Simulation summary

| Crystal | Space group | Theory | Volume of the unit cell (hexagonal axes, Z = 3) [Å³] |
|---|---|---|---|
| rhombohedral HgIn4Bi4Se | R3m, no. 160 | GAM | 1259 |